r2SCAN with HSE06's shift predicts that amorphous Ge31S40Te29 (remark: a learned potential made the glass) has a refractive index at 1550 nm of 2.987.
r2SCAN with HSE06's shift predicts that Si24S53Se13Te10 glass (remark: a learned potential made the glass) has a refractive index at 1550 nm of 2.131.